First-principles data

We ran GGA-PBEsol on cubic V₇Pt in #229 and found that its ν_H is 0.353, its speed of sound (longitudinal, polycrystalline) is 6.024 km/s, its polycrystalline shear wave velocity is 2.874 km/s and its Debye characteristic temperature from elastic data is 408.4 K. We ran HSE on cubic Nb₂MnRu in #225 and found that its ν_H is 0.312, its speed of sound (longitudinal, polycrystalline) is 6.403 km/s, its polycrystalline shear wave velocity is 3.349 km/s and its Debye characteristic temperature from elastic data is 453.2 K. When Ti3ZrO in Pm-3m is calculated with LDA, the ν_H is 0.315, the speed of sound (longitudinal, polycrystalline) is 6.598 km/s, the polycrystalline shear wave velocity is 3.431 km/s and the Debye characteristic temperature from elastic data is 470.8 K. We ran EAM (force field) on cubic PtPdCo₄ in #216 and found that its ν_H is 0.340, its speed of sound (longitudinal, polycrystalline) is 5.057 km/s, its polycrystalline shear wave velocity is 2.490 km/s and its Debye characteristic temperature from elastic data is 360.1 K. We ran GGA-PBEsol on tetragonal Ta₂Co₃NiSi₄ in #115 and found that its ν_H is 0.300, its speed of sound (longitudinal, polycrystalline) is 6.225 km/s, its polycrystalline shear wave velocity is 3.328 km/s and its Debye characteristic temperature from elastic data is 477.5 K. We ran GGA-PBEsol on A15 V3Au in Pm-3n and found that its ν_H is 0.340, its speed of sound (longitudinal, polycrystalline) is 5.477 km/s, its polycrystalline shear wave velocity is 2.699 km/s and its Debye characteristic temperature from elastic data is 375.3 K. We ran r²SCAN on Ba2TiPtO6 in Fm-3m and found that its ν_H is 0.269, its speed of sound (longitudinal, polycrystalline) is 6.271 km/s, its polycrystalline shear wave velocity is 3.523 km/s and its Debye characteristic temperature from elastic data is 497.1 K.